At the r2SCAN with spin–orbit coupling level, positive charge carriers (holes) in half-Heusler TiRhSb (remark: The undoped crystal's own electrons and holes change the coefficient by 10 μV/K or more up to 10¹⁹ per cm³ at 900 K, and the second set's often at heavier doping and lower temperature too. Those values hang on the gap, and on giving electrons and holes the same relaxation time) shows a Seebeck coefficient α for a doping density of 1e+18/cm³ at 600 K of 700 uV/K, a Seebeck coefficient α for a doping density of 1e+19/cm³ at 600 K of 505 uV/K, a Seebeck coefficient α for a doping density of 1e+20/cm³ at 600 K of 311 uV/K and a Seebeck coefficient α for a doping density of 1e+21/cm³ at 600 K of 145 uV/K.